Computed values

BaRu2Ge2 (space group No. 139) by PBEsol → net magnetic moment 0.00 μB per formula unit
MgAl2Ti3O10 (space group No. 8) by r2SCAN → net magnetic moment 0.00 μB per formula unit
Mg5Ni4Cu (space group No. 123) by r2SCAN → total spin moment 0.00 μB per formula unit
Na2MgMn3O8 (space group R-3m) by PBE+U (remark: another spin order may be lower) → total magnetic moment per formula unit 9.00 μB
Sr4MnTiO8 (space group No. 65) by r²SCAN+U → net magnetic moment 0.00 μB per formula unit
Na2Ti15N18 (space group P-31m) by r2SCAN → net magnetic moment 0.00 μB/formula unit
NaCaSnCl3F2 (space group No. 8) by r2SCAN → total moment μ_tot 0.00 μB per formula unit
CeB4 (space group No. 127) by rVV10 → total moment μ_tot 0.00 μB per formula unit
CsNiPb4 (space group No. 140) by r2SCAN → net moment 0.00 μB/formula unit
InGaTiAs3 (space group P3m1) by PBE (remark: another spin order may be lower) → total magnetic moment 0.97 μB per formula unit
pyrite-type CoSe2 by RPBE → magnetic moment per formula unit 1.0 μB
AgMg2InSe4 (space group No. 121) by r²SCAN+rVV10 → magnetic moment per formula unit 0.00 μB
CuS2 (space group P-421m) by r²SCAN+rVV10 → total moment μ_tot 0.00 μB per formula unit
CuCdAuSiTe4 (space group No. 7) by HSE06+D3 → total moment μ_tot 0.00 μB per formula unit
GdCoAl4 (space group No. 51) by r2SCAN → total magnetic moment per formula unit 0.00 μB
Pb2CrReO6 (space group No. 225) by PBEsol (remark: doubtful; another spin order may be lower) → net magnetic moment 1.0 μB per formula unit
Sr2LaCo3O7 (space group No. 3) by PBE+U (remark: another spin order may be lower) → net moment 8.00 μB/formula unit
Pb3ZnSnGe4O14 (space group No. 5) by r2SCAN → total magnetic moment 0.00 μB per formula unit
KCu2S3 (space group No. 63) by r²SCAN+rVV10 → total magnetic moment per formula unit 0.00 μB
Ca5Ti3F16 (space group R-3m) by r2SCAN (remark: the magnetic order is undecided) → magnetic moment per formula unit 2.00 μB
V8Tc (space group No. 139) by r2SCAN → magnetic moment 0.00 μB per formula unit
LiNiAsO4 (space group No. 74) by r²SCAN+U → total magnetic moment per formula unit 0.00 μB
GaCrO3 (space group No. 11) by r²SCAN+U → magnetic moment per formula unit 0.00 μB
HgBi2 (space group No. 164) by r²SCAN+rVV10 → total spin moment 0.00 μB per formula unit
Ba2GaSe3 (space group No. 15) by r2SCAN → total spin moment 0.00 μB/formula unit
MgIn3ON3 (space group No. 26) by r²SCAN+rVV10 → total moment μ_tot 0.00 μB per formula unit
ZrTa6Se2S (space group No. 129) by PBE → total spin moment 0.00 μB per formula unit
K(NO2)(SO4) (space group No. 143) by r2SCAN → net moment per formula unit 0.00 μB
NaZn4As3 (space group R3m) by r2SCAN → magnetic moment 0.00 μB per formula unit
ZrVSe4 (space group No. 10) by r²SCAN+D3(BJ) → total moment μ_tot 1.12 μB per formula unit
MnCdZnO3 (space group No. 164) by PBEsol (remark: not the ground state) → net magnetic moment 4.93 μB/formula unit
spinel ZnCr2O4 by revPBE (remark: in its own antiferromagnetic order) → magnetic moment 0.00 μB per formula unit